Calculated properties

Formula, Symmetry, Functional, Remark, Magnetic moment per formula unit [μB]
Ba1 Fe2 Se4, I4/m, r²SCAN+rVV10, not the ground state, 5.99
B8 Hg2 Sc5, R3̄m, r²SCAN, -, 0.00
Ir1 La3 Pt1, C2/m, r²SCAN, -, 0.00
Ni1 Pt1 W1, P4/nmm, GAM, another spin order may be lower, 0.84
Pd2 Rh1 Y6, P2₁/c, r²SCAN, -, 0.00
Ge2 H1 Si1, R3̄m, r²SCAN+rVV10, -, 0.00
O4 Rb1 Sr1 V1, Cmcm, r²SCAN, -, 0.00
N64 Sc1 Ta63, Fm3̄m, r²SCAN, -, 0.00